Computed values

Calculations on La2AuSb4 (lanthanum gold antimonide) (P-4m2, No. 115) with DFT (r2SCAN) yield a magnetic moment of 0.00 μB/formula unit. Calculations on Pt5Ni4 intermetallic (C2/m, No. 12) with HISS yield a magnetic moment per formula unit of 6.17 μB. Calculations on NaBaSnSbO6 (F-43m) with hybrid DFT (HSE06) yield a net moment of 0.00 μB per formula unit. Calculations on potassium scandium double molybdate (P-3m1, No. 164) with DFT (r2SCAN) yield a total spin moment per formula unit of 0.00 μB. With DFT (r2SCAN), we obtain for KSr2BiF8 (potassium strontium bismuth fluoride) (I4/mmm, No. 139) a net moment of 0.00 μB/formula unit. Calculations on Na3TcBr7 (sodium technetium bromide) (Cm, No. 8) with r2SCAN+rVV10 yield a total magnetic moment of 0.00 μB per formula unit. Calculations on SrCaNF (F-43m) with DFT (r2SCAN) yield a net moment of 0.00 μB per formula unit. With DFT (r2SCAN), we obtain for RbHg2F6 (rubidium mercury fluoride) (P4/mmm, No. 123) a net magnetic moment per formula unit of 0.00 μB. With DFT (r2SCAN), we obtain for RbK3Si8 (rubidium potassium silicide) (P6/mmm, No. 191) a net magnetic moment of 0.00 μB/formula unit. With vdW-DF-C09, we obtain for La2FeNiGa4 intermetallic (Amm2, No. 38) (remark: another spin order may be lower) a total magnetic moment per formula unit of 1.98 μB. Calculations on Hf2ZrMoO8 (hafnium zirconium molybdenum oxide) (Amm2, No. 38) with DFT (PBE) (remark: another spin order may be lower) yield a total spin moment of 2.00 μB/formula unit. With r2SCAN+rVV10, we obtain for Ba11Bi4Te5 (barium bismuth telluride) (Cc, No. 9) a net magnetic moment of 0.00 μB per formula unit.